First-principles data

compound  space group  theory  result
Na2HgSnCl6  R3  WC  unit cell volume (hexagonal axes, 30 atoms) 778.8 Å³; volume per atom 25.96 Å³
WMoTeSe3  Pm  rVV10  volume of the unit cell 272.7 Å³; number of formula units Z 2; volume per atom 22.72 Å³